formula & space group & method & result \\
\hline
tetragonal Fe₄Pd₁₅Sn intermetallic & P4/mmm & DFT (r2SCAN) & density of states at the Fermi energy including spin-orbit interaction 0.41 per eV per atom \\
Bi2In3O8 & C2/m & DFT (r2SCAN) & density of states at the Fermi energy including spin-orbit interaction 0.32 per eV per atom \\
Ag2HgSnTe4 & I-42m & r2SCAN+rVV10 & density of states at the Fermi energy including spin-orbit interaction 0.007 per eV per atom \\
monoclinic Hf₈ON₂ & C2/m & DFT (r2SCAN) & density of states at the Fermi energy including spin-orbit interaction 0.42 per eV per atom; cohesive energy with SOC 6.77 eV/atom \\
HfZrZn2 & P4/mmm & DFT (r2SCAN) & density of states at the Fermi energy including spin-orbit interaction 0.18 per eV per atom; cohesive energy with SOC 3.92 eV/atom \\
triclinic RbAg₂IrBr₈ (rubidium silver iridium bromide) & P1̄ & r2SCAN+rVV10 & density of states at the Fermi energy including spin-orbit interaction 0.68 per eV per atom \\
tetragonal HfMnCo₂Ir₂Ga₂ & P4̄m2 & DFT (r2SCAN) & density of states at the Fermi energy including spin-orbit interaction 0.23 per eV per atom \\
tetragonal Cr₅Ir intermetallic & P4/mmm & DFT (r2SCAN) & density of states at the Fermi energy including spin-orbit interaction 0.77 per eV per atom; cohesive energy with SOC 3.95 eV/atom \\
Ba2AuIn4Sn3 & P-4m2 & DFT (r2SCAN) & density of states at the Fermi energy including spin-orbit interaction 0.33 per eV per atom \\
SrCaNi8Sn4 & I422 & DFT (r2SCAN) & density of states at the Fermi energy including spin-orbit interaction 0.63 per eV per atom \\
cubic AuSnTe (gold tin telluride) & P2₁3 & r2SCAN+rVV10 & density of states at the Fermi energy including spin-orbit interaction 0.35 per eV per atom \\
tetragonal BaSnSb₂ (barium tin antimonide) & I4/mcm & r2SCAN+rVV10 & density of states at the Fermi energy including spin-orbit interaction 0.15 per eV per atom \\
ScPt6Ga & P4/mmm & DFT (r2SCAN) & density of states at the Fermi energy including spin-orbit interaction 0.69 per eV per atom \\
orthorhombic Ag₃PtBr₈ (silver platinum bromide) & C222 & r2SCAN+rVV10 & density of states at the Fermi energy including spin-orbit interaction 0.41 per eV per atom \\
MgAu4Zn2Sn & R-3m & DFT (r2SCAN) & density of states at the Fermi energy including spin-orbit interaction 0.31 per eV per atom \\
tetragonal Sr₂Pt₃AuBi₄ intermetallic & P4̄m2 & r2SCAN+rVV10 & density of states at the Fermi energy including spin-orbit interaction 0.38 per eV per atom \\
tetragonal ZrTaSi (zirconium tantalum silicide) & I4/mmm & DFT (r2SCAN) & density of states at the Fermi energy including spin-orbit interaction 0.45 per eV per atom; cohesive energy with SOC 6.68 eV/atom \\
monoclinic Co₂Ni₂Ir₅ intermetallic & C2/m & DFT (r2SCAN) & density of states at the Fermi energy including spin-orbit interaction 1.03 per eV per atom; cohesive energy with SOC 5.55 eV/atom \\
orthorhombic BaPtIn₄ intermetallic & Pmma & DFT (r2SCAN) & density of states at the Fermi energy including spin-orbit interaction 0.28 per eV per atom \\
tetragonal Ca₂Pt₇GaP₃ (calcium platinum gallium phosphide) & I4̄m2 & DFT (r2SCAN) & density of states at the Fermi energy including spin-orbit interaction 0.30 per eV per atom \\
monoclinic Fr₂Am₃O₆ (francium americium oxide) & C2/m & DFT (r2SCAN) & density of states at the Fermi energy including spin-orbit interaction 0.27 per eV per atom \\
tetragonal YPt₂Sn₂ intermetallic & P4/nmm & DFT (r2SCAN) & density of states at the Fermi energy including spin-orbit interaction 0.48 per eV per atom \\
orthorhombic LaRh₂Sn₄ intermetallic & Pnma & DFT (r2SCAN) & density of states at the Fermi energy including spin-orbit interaction 0.31 per eV per atom \\
Hf2Zr2N3 & C2/m & DFT (r2SCAN) & density of states at the Fermi energy including spin-orbit interaction 0.35 per eV per atom; cohesive energy with SOC 7.05 eV/atom \\